AcBrClF [R3m]
functional: r2SCAN+rVV10
E(VB) − E(VB−1): 0.15 eV

film of Mo3Co on HfSiO4
functional: r2SCAN meta-GGA
remark: a learned potential made the glass; this method failed a lab check: effective work function on HfO₂
EWF: 4.213 eV

Na2Cu2Si4O11 [P-1]
functional: r2SCAN meta-GGA
shortest Si–O distance: 1.59 Å
shortest Cu–O distance: 1.91 Å
shortest Na–O distance: 2.29 Å

C16H15NOS [No. 9]
functional: r2SCAN+rVV10
n-type DOS effective mass: 7.2 mₑ
effective conduction band density of states (300 K): 4.9e+20 cm^-3
splitting between the lowest and second-lowest conduction bands: 0.07 eV
hole effective mass: 11 mₑ
m_h* (DOS): 10 mₑ
N_v at room temperature: 8.1e+20 cm^-3